PET-MAD-S 1.6 (machine-learned potential) gives α-tin a unit-cell volume of 285.0 Å³ and a number of atoms in the cell of 8.
r²SCAN gives SnGe₃C₄ (Pm, #6) a volume of the conventional unit cell of 107.1 Å³ and a number of formula units Z of 1.
r2SCAN+D3(BJ)-ATM predicts that C₁₂H₈AuN₅O₃ (C2, #5) has a unit cell volume of 659.1 Å³, a number of formula units Z of 2 and a volume per atom of 11.36 Å³.
r²SCAN predicts that Ge2Ru3O10 (P-421m) has a unit cell volume of 301.8 Å³, a number of atoms in the cell of 30 and a volume per atom of 10.06 Å³.
r²SCAN predicts that ScTiTaO₆ (P4₂nm, #102) has a cell volume of 204.1 Å³, a number of atoms in the cell of 18 and a volume per atom of 11.34 Å³.
LDA gives Cr3MnSe4 (P2/m) (remark: not the ground state) a unit cell volume of 132.3 Å³ and a number of formula units Z of 1.
r2SCAN+SOC predicts that Sc₃CuAl₂ (P4/mmm, #123) has a unit cell volume (6 atoms) of 111.5 Å³ and a volume per atom of 18.58 Å³.
r2SCAN+U predicts that VAsO₃ (Pnma, #62) has a volume of the conventional unit cell (20 atoms) of 217.4 Å³ and a volume per atom of 10.87 Å³.
EAM (force field) predicts that Pt₂NiAg (R3̄m, #166) has a unit-cell volume (hexagonal axes, Z = 3) of 169.4 Å³ and a volume per atom of 14.12 Å³.
PBE predicts that Li5Co3H12 (Im-3m) has a unit cell volume of 272.8 Å³ and a number of formula units Z of 2.
HSE06 predicts that ScCoBC (Pmc2₁, #26) has a cell volume V of 262.7 Å³ and a number of atoms in the cell of 24.
r2SCAN+rVV10 gives BaSbS2F (P-1) a unit cell volume (20 atoms) of 500.6 Å³ and a volume per atom of 25.03 Å³.